DFT results

GeSe/TiNBr vdW heterojunction
functional: r2SCAN+rVV10 with HSE06 band edges
remark: unreliable, as it has next to no gap; this method failed a lab check: barrier for holes
hole barrier from the lower sheet into the upper: -1.288 eV

SnS2/HfS2 vdW heterojunction
functional: r2SCAN+rVV10 with HSE06 band edges
remark: this method failed a lab check: barrier for holes
hole barrier from the lower sheet into the upper: 0.504 eV

SnSb2Te4/Sb2Te2Se vdW heterojunction
functional: r2SCAN+rVV10 with HSE06 band edges
remark: this method failed a lab check: barrier for holes
hole barrier from the lower sheet into the upper: -0.102 eV

PtSeS/PtSe2 vdW heterojunction
functional: r2SCAN+rVV10 with HSE06 band edges
remark: this method failed a lab check: barrier for holes
hole barrier from the lower sheet into the upper: 0.736 eV

PbI2/MoSTe vdW heterojunction
functional: r2SCAN+rVV10 with HSE06 band edges
remark: this method failed a lab check: barrier for holes
hole barrier from the lower sheet into the upper: 2.04 eV

PtSeS/PtSTe vdW heterojunction
functional: r2SCAN+rVV10 with HSE06 band edges
remark: this method failed a lab check: barrier for holes
hole barrier from the lower sheet into the upper: 1.400 eV

Sb2Te3/SnS2 vdW heterojunction
functional: r2SCAN+rVV10 with HSE06 band edges
remark: unreliable, as it has next to no gap; this method failed a lab check: barrier for holes
hole barrier from the lower sheet into the upper: -2.018 eV

MoS2/WTe2 vdW heterojunction
functional: r2SCAN+rVV10 with HSE06 band edges
remark: this method failed a lab check: barrier for holes
hole barrier from the lower sheet into the upper: 1.45 eV

SnS/HgI2 vdW heterojunction
functional: r2SCAN+rVV10 with HSE06 band edges
remark: this method failed a lab check: barrier for holes
hole barrier from the lower sheet into the upper: -1.30 eV

HfS2/PtSe2 vdW heterojunction
functional: r2SCAN+rVV10 with HSE06 band edges
remark: this method failed a lab check: barrier for holes
hole barrier from the lower sheet into the upper: 0.984 eV

BiOBr on In2Se3-oct
functional: r2SCAN+rVV10 with HSE06 band edges
remark: this method failed a lab check: barrier for holes
hole barrier from the lower sheet into the upper: 1.043 eV

Mo0.5W0.5S2/MoSSe vdW heterojunction
functional: r2SCAN+rVV10 with HSE06 band edges
remark: this method failed a lab check: barrier for holes
hole barrier from the lower sheet into the upper: 0.453 eV

WSi2N4/ZrNCl vdW heterojunction
functional: r2SCAN+rVV10 with HSE06 band edges
remark: this method failed a lab check: barrier for holes
hole barrier from the lower sheet into the upper: -1.77 eV

WSi2N4/SnSb2Te4 vdW heterojunction
functional: r2SCAN+rVV10 with HSE06 band edges
remark: this method failed a lab check: barrier for holes
hole barrier from the lower sheet into the upper: 0.749 eV

SnSe2 on MoSeTe
functional: r2SCAN+rVV10 with HSE06 band edges
remark: unreliable, as it has next to no gap; this method failed a lab check: barrier for holes
hole barrier from the lower sheet into the upper: 1.098 eV

HfNI/phosphorene vdW heterojunction
functional: r2SCAN+rVV10 with HSE06 band edges
remark: this method failed a lab check: barrier for holes
hole barrier from the lower sheet into the upper: -0.136 eV